{"formula": "P in place of Si at the interface of SiO2 on Si(110), abrupt model", "case": "1.59×10¹⁴ per cm²", "xc": "DFT (r2SCAN)", "remark": "a nearly equal site gives another shift; includes band bending; an idealized interface; this method failed its lab check", "potential step from the dopant (rise of SiO2's bands against Si's) [eV]": -0.52}